Computed values

| Compound | Symmetry | Theory | Result |
|---|---|---|---|
| monoclinic ordered Mg$_{0.5}$Cd$_{0.5}$Te$_{0.25}$Se$_{0.75}$ | Cm | r2SCAN | unit cell volume (32 atoms) 932.5 Å³ |
| tetragonal ZnPt$_{2}$Ti | I4/mmm | r2SCAN | cell volume 117.3 Å³; number of atoms in the cell 8 |